Within rev-vdW-DF2, ordered Ac<sub>2</sub>Si<sub>0.5</sub>Ge<sub>0.5</sub>I<sub>2</sub> [No. 10] (+1.2% biaxial strain in the (001) plane) is found to have a d<sub>max</sub> from Ac to its first coordination shell of 3.420 Å and a relative change in the (001) interplanar spacing of -1.007 %.